formula; method; energy change from the start [eV]
Si: silicon with 1 N and 2 Si added, structure 55ac65; PBEsol; 1.48
HfO2: monoclinic HfO2 with 3 H added, in charge state +1, structure 74d034; PBEsol; -0.25
InP: the InP(110) surface with 2 O and 2 H added, and 3 In removed, structure f1fc75; r²SCAN; -0.29